Calculated properties

## C15H14N4O6 (space group P-1, No. 2)
r2SCAN+rVV10 results
effective hole mass along a direction 5 degrees from the crystallographic b axis: 3.8 m_0
hole effective mass at 6° from the c* axis: 27 m_0

## CaZn2F6 (space group C2/m, No. 12)
r²SCAN results
b-axis hole effective mass: 2.5 m_0
hole effective mass along a direction 11° from [101]: 3.5 m_0
hole effective mass along a direction 13° from [10−1]: 43 m_0

## AgCuNiF6 (space group P-31c)
r2SCAN+U results
hole effective mass mh* in the (001) plane: 7.3 m_0
effective mass of holes in the c direction: 3.4 m_0

## BiZnIn2O6 (space group R3, No. 146)
r²SCAN results
hole effective mass mh* in the (001) plane: 5.1 m_0
effective mass of holes in the c direction: 2.9 m_0

## BaCdF4 (space group Cmc2_1, No. 36)
r²SCAN results
mh* along a: 0.72 m_0
effective mass of holes in the c direction: 17 m_0

## C13H12Br2N4OPb (space group P-1)
r2SCAN+rVV10 results
hole effective mass along a direction 17° from [101]: 2.4 m_0
hole effective mass along a direction 2° from [10−1]: 5.9 m_0

## Tl2TmNpSe4 (space group P2/m, No. 10)
r2SCAN+rVV10 results
b-axis hole effective mass: 0.25 m_0

## α-KYW2O8
r²SCAN results
effective mass of holes at 15° to the c-axis: 3.3 m_0
valence-band hole effective mass at an angle of 15° to the reciprocal axis a*: 4.8 m_0
b-axis hole effective mass: 30 m_0

## K5EuMo4O16 (space group P2/m)
r²SCAN results
hole effective mass along a direction 14° from [101]: 4.8 m_0
[10−1] hole mass: 11 m_0

## Ba7Ti(BO3)6 (space group R-3)
r²SCAN results
hole effective mass mh* in the (001) plane: 8.6 m_0
effective mass of holes in the c direction: 5.4 m_0

## C14H6Ag2N2NiO10 (space group P-1)
r2SCAN+rVV10 results
effective mass of holes at 5° to the c-axis: 1.7 m_0
hole effective mass along a direction 16° from [1−10]: 8.5 m_0
hole effective mass along a direction 18° from [110]: 42 m_0

## ZrSnS3 (space group P2_1/m, No. 11)
r2SCAN+rVV10 results
mh* (10° from a): 0.20 m_0
hole effective mass at 10° from the c* axis: 1.0 m_0
b-axis hole effective mass: 1.2 m_0